DFT results

Formula & Space group & Functional & Correction by the RPA to the formation energy [eV per atom] \\
\hline
MgMoN$_2$ & R3m & derived from r²SCAN and from the RPA on formation and cohesion (on PBE's orbitals) & 0.13 \\
half-Heusler NbRuSb & - & derived from r²SCAN and from the RPA on formation and cohesion (on PBE's orbitals) & 0.04 \\